Simulation summary

At the r2SCAN level, orthorhombic lanthanum scandate (space group Pnma, #62) shows a Sc–O nearest-neighbor distance of 2.10 Å and a La–O nearest-neighbor distance of 2.39 Å.